CsTc(PO4)2 (R-3, #148)
functional: DFT (r2SCAN)
Vzz(Cs): 6.75 ×10²¹ V/m²
Cs quadrupolar asymmetry parameter ηQ: 0.00
abs(CQ) for Cs: 0.560 MHz
highest nuclear quadrupole resonance frequency of cesium: 0.120 MHz
Vzz(Tc): 11.5 ×10²¹ V/m²
Tc quadrupolar asymmetry parameter ηQ: 0.00

ZrNiRuZn (Pmmm, #47)
functional: DFT (r2SCAN)
Vzz(Zn): -2.72 ×10²¹ V/m²
Zn quadrupolar asymmetry parameter ηQ: 0.56
abs(CQ) for Zn: 8.02 MHz
highest nuclear quadrupole resonance frequency of zinc: 2.28 MHz

Y6AgTe5 (C2/m, #12)
functional: r2SCAN+rVV10
Vzz(Ag): -1.86 ×10²¹ V/m²
Ag quadrupolar asymmetry parameter ηQ: 0.69

KAcSiS4 (P21/m)
functional: r2SCAN+rVV10
Vzz(K): 0.80 ×10²¹ V/m²
K quadrupolar asymmetry parameter ηQ: 0.80
abs(CQ) for K: 1.16 MHz
highest nuclear quadrupole resonance frequency of potassium: 0.641 MHz
Vzz(Ac): -17.5 ×10²¹ V/m²
Ac quadrupolar asymmetry parameter ηQ: 0.76

La2Co2Zn2C (C2/m, #12)
functional: DFT (r2SCAN)
Vzz(C): -2.77 ×10²¹ V/m²
C quadrupolar asymmetry parameter ηQ: 0.24

CuGaGeTe4 (I-4)
functional: r2SCAN+rVV10
Vzz(Te): -42.7 ×10²¹ V/m²
Te quadrupolar asymmetry parameter ηQ: 0.91

Ca3Pt9GeB2 (P-3m1)
functional: DFT (r2SCAN)
Vzz(Ge): -10.7 ×10²¹ V/m²
Ge quadrupolar asymmetry parameter ηQ: 0.00
abs(CQ) for Ge: 50.6 MHz
highest nuclear quadrupole resonance frequency of germanium: 8.43 MHz
Vzz(B): -0.26 ×10²¹ V/m²
B quadrupolar asymmetry parameter ηQ: 0.00

TiTa3C2As2 (P3m1)
functional: DFT (r2SCAN)
Vzz(Ti): 0.89 ×10²¹ V/m²
Ti quadrupolar asymmetry parameter ηQ: 0.00
abs(CQ) for Ti: 5.31 MHz
highest nuclear quadrupole resonance frequency of titanium: 1.14 MHz